Computed values

formula; symmetry; theory; min. optical phonon freq. at Γ (imag. as negative) [cm^-1]
AgHg2GaSe2S2; P1; PET-OMAD-S (machine-learned potential); 20.07
ordered In0.6Ga0.4P0.4Sb0.6; R3m; DFT (r2SCAN); 29.11